DFT results

formula; symmetry; method; mean atomic volume at T = 300 K including lattice vibrations from r2SCAN with a Hubbard U correction [Å3/atom]
monoclinic ZnNi4O5 (zinc nickel oxide); C2/m; r2SCAN+U, at 300 K with vibrations; 9.39